First-principles data

Compound & Symmetry & System & Method & Remark & Result \\
\hline
Ir$_8$PdZnB$_6$ & Pmmm & - & r2SCAN & - & states at Fermi level with spin-orbit coupling 0.40 per eV per atom \\
Ba$_2$CeWO$_6$ & P$\bar{1}$ & - & HSE06 & - & sizes of the largest moments within atomic spheres (Ce) 0.93 μB; sizes of the largest moments within atomic spheres (W) 0.40 μB \\
non-crystalline Si$_{20}$Y$_{9.6}$Sr$_{8.8}$O$_{58.5}$N$_{3.1}$ & - & - & r2SCAN & a learned potential made the glass & formation energy -3.177 eV/atom \\
Co$_{25}$Si$_9$ & P$\bar{3}$ & - & r2SCAN & - & electrons per atom (filled shells, Co 3d) 7.9; band centre from the Fermi level (filled shells, Co 3d) -2.38 eV; electrons per atom (filled shells, Si 3p) 3.2; band centre from the Fermi level (filled shells, Si 3p) -4.77 eV \\
Ag$_7$SbTe$_6$ & R3 & - & r2SCAN+rVV10 & - & calculated band gap with spin-orbit coupling 0.00 eV \\
Lu$_2$CCl$_2$ & R$\bar{3}$m & - & r2SCAN+rVV10 & - & calculated layer band gap 1.20 eV; calculated layer least direct gap 1.34 eV \\
MoRh2Al & P4/mmm & (110) surface, 4.0 Å film & vdW-DF-cx & - & work function 4.8 eV \\
BaCu$_2$Se$_2$ & P$\bar{3}$m1 & - & r2SCAN shifted to the HSE06 gap & - & refractive index at 589 nm (across c) 3.19; refractive index at 589 nm (along c) 3.47 \\
SrZn12 & I4/mmm & - & r2SCAN & - & mean Bader charge (Sr) 1.29 e; mean Bader charge (Zn) -0.11 e \\
GaHf$_3$N$_2$ & P6$_3$/mmc & - & r2SCAN+rVV10 & - & formation energy -1.5 eV/atom \\
Zr2Pt2GaSb & I-42d & - & HSE06 & - & calculated band gap 1.4 eV \\
C$_2$H$_6$N$_4$O$_4$PRb & Fdd2 & - & r2SCAN+rVV10 & - & volume 10 Å³/atom \\
BaY$_2$Te$_4$ & Pnma & 600 K & r2SCAN+rVV10 & - & frequency below which heat is carried (50%) 35 cm-1; frequency below which heat is carried (90%) 86 cm-1 \\
P2TeSe6 & R3 & at 300 K & r2SCAN+rVV10 & - & frequency below which heat is carried in 100 nm grains (50%) 33 cm-1; frequency below which heat is carried in 100 nm grains (90%) 105 cm-1 \\
TaFeRuGa & F$\bar{4}$3m & - & r2SCAN & - & elastic constant (C11) 413 GPa; elastic constant (C12) 169 GPa; elastic constant (C44) 141 GPa \\
Mn$_3$Fe$_5$ & R$\bar{3}$m & - & PET-OMat-S (machine-learned potential) & not the ground state & bulk modulus 28 GPa \\
Ru$_8$ZnGa$_{23}$ & C2/m & - & r2SCAN & - & bulk modulus 121 GPa \\
Ba$_2$CuWO$_6$ & I4/mmm & 600 K & r2SCAN & - & median free path (heat carriers) 7.2 nm; median speed (heat carriers) 2.6 km/s; median lifetime (heat carriers) 3.0 ps \\
Cu$_2$NpIrO$_8$ & Cmmm & - & HSE06 & - & calculated band gap 0.2 eV \\
ZrSn$_2$S$_2$Se$_4$ & C2/m & - & rVV10 & - & lowest optical phonon at the zone centre (negative if imaginary) 19.34 cm⁻¹ \\
Fr4CrTe4 & I-42m & - & r2SCAN+rVV10 & - & electron density of states mass 5.1 m_e; effective density of conduction states at 300 K 2.9e+20 per cm³; distance to the next conduction band of its spin 0.01 eV; hole mass 7.0 m_e; hole density of states mass 9.2 m_e; effective density of valence states at 300 K 7e+20 per cm³ \\
(110)-oriented strontium hexafluorozirconate surface & Cmme & terminated by F over F and F & r2SCAN & - & calculated gap at face 6.81 eV \\
Cs$_4$OsO$_6$ & R$\bar{3}$c & - & r2SCAN & - & hole mass (in the ab plane) 14 m_e; hole mass (along c) 6.2 m_e \\
Ba$_2$Au$_3$ & R$\bar{3}$m & - & r2SCAN & - & elastic constant (C11) 70.1 GPa; elastic constant (C12) 42.3 GPa; elastic constant (C13) 26.6 GPa; elastic constant (C33) 40.9 GPa; elastic constant (C44) 19.3 GPa; elastic constant (C14) -5.2 GPa \\